Calculated properties

Sr2Pt2Zn15 (R-3m) was studied in DFT-r2SCAN, where its Drude plasma frequency equals 3.91 eV, its square root of the mean-square Fermi velocity equals 6.10 ×10⁵ m/s, its ρλ equals 21.0 ×10⁻¹⁶ Ω m², its min. plasma freq. equals 3.51 eV, its highest plasma frequency ωp in any direction equals 4.62 eV and its product of resistivity and electron mean free path along the most favourable axis equals 15.8 ×10⁻¹⁶ Ω m².
Zr₂PdCu₂ (P4/mbm, no. 127) was studied in DFT-r2SCAN, where its Drude plasma frequency equals 3.64 eV, its square root of the mean-square Fermi velocity equals 3.20 ×10⁵ m/s, its ρλ equals 12.5 ×10⁻¹⁶ Ω m², its min. plasma freq. equals 2.96 eV, its highest plasma frequency ωp in any direction equals 4.70 eV and its product of resistivity and electron mean free path along the most favourable axis equals 7.69 ×10⁻¹⁶ Ω m².
Within r²SCAN+rVV10, Pt₂S₃ (R-3m, no. 166) is found to have a Drude plasma frequency of 2.74 eV, a square root of the mean-square Fermi velocity of 4.98 ×10⁵ m/s, a ρλ of 33.3 ×10⁻¹⁶ Ω m², a min. plasma freq. of 0.64 eV, a highest plasma frequency ωp in any direction of 3.32 eV and a product of resistivity and electron mean free path along the most favourable axis of 22.7 ×10⁻¹⁶ Ω m².
LaNb2Al4 (I4/mmm) was studied in DFT-r2SCAN, where its Drude plasma frequency equals 3.69 eV, its square root of the mean-square Fermi velocity equals 3.21 ×10⁵ m/s, its ρλ equals 13.5 ×10⁻¹⁶ Ω m², its min. plasma freq. equals 3.25 eV, its highest plasma frequency ωp in any direction equals 4.43 eV and its product of resistivity and electron mean free path along the most favourable axis equals 10.1 ×10⁻¹⁶ Ω m².